DFT results

monoclinic Y2Rh3Ir3B4 (P2/m); r²SCAN; interband ε2 (3 eV) 15; interband ε2 (5 eV) 8.6
Sb2Te2Se(0001) [R-3m] on top of CdCN2(01-12) [R-3m]; r2SCAN+rVV10; work of separation 0.39 J/m²; shortest distance across 3.19 Å; interface dipole -0.23 eV
tetragonal silver indium diselenide, indium on the silver site, growth conditions giving the lowest defect formation energy; r2SCAN+rVV10 with HSE06 band edges (remark: further charges may be stable); formation energy with Fermi level at valence band top (charge +2) -0.72 eV; formation energy with Fermi level at valence band top (charge +1) 0.17 eV; formation energy with Fermi level at valence band top (charge 0) 1.09 eV
tetragonal LaRuGe3 (I4mm); r²SCAN; electron phonon coupling lambda 0.37; three lowest branches share of lambda 23 %; superconducting temperature 0.15 K; superconducting temperature anisotropic 0.18 K; superconducting temperature by McMillan's formula 0.18 K; superconducting temperature by Allen and Dynes formula 0.18 K
montroydite (HgO) (Pnma); ωB97X; calculated smallest direct gap 7.897 eV
V5P3 (P63/mcm), (0001) surface, ending in V3P3 over 2 V; r²SCAN; work function 4.3 eV
Sc2Se3 (C2/m); GGA-PBEsol; formation energy -1.7 eV/atom
monoclinic CaGe4O9 (C2); r²SCAN; density 4.65 g/cm³; energy above competing phases 27 meV/atom; cohesive energy 5.14 eV/atom [experimental value: CaGe4O9 (hexagonal): density 4.61 g/cm³]
PrZr2F11 (Ibam); r²SCAN; rms displacement along one axis at 298 K (Pr) 0.069 Å; rms displacement along one axis at 298 K (Zr) 0.068 Å; rms displacement along one axis at 298 K (F) 0.136 Å
orthorhombic Al2PAsO8 (Cmmm), sheared by +1.2% between the [001] and [100] axes; PET-MAD-S 1.6 (machine-learned potential) (remark: without LO-TO splitting); highest zone-center phonon 885 cm-1
omeiite (OsAs2) (Pnnm); AM05; formation energy -0.2 eV/atom
rhombohedral K3Tl3SnO8 (R-3m); r²SCAN; rms displacement along one axis at 298 K (K) 0.123 Å; rms displacement along one axis at 298 K (Tl) 0.083 Å; rms displacement along one axis at 298 K (Sn) 0.072 Å; rms displacement along one axis at 298 K (O) 0.090 Å
tetragonal Mn2Ni4GaAl (P4/mmm); r²SCAN; log moment slope with log volume 0.45; hydrostatic bulk modulus 167 GPa
tetragonal HfCo8 (I4/mmm), spin-unpolarized; GGA-PBEsol; volume 11 Å³/atom
MgPd(100) [Pm-3m] on In2O3(100) [Ia-3]; r2SCAN+rVV10 with HSE06 band edges (remark: this method failed a lab check: a barrier's change between two metals on one substrate); electron barrier -0.66 eV; hole barrier 3.26 eV
monoclinic KPdP (P2_1/c); r²SCAN; magnetic moment 0.0 μB/atom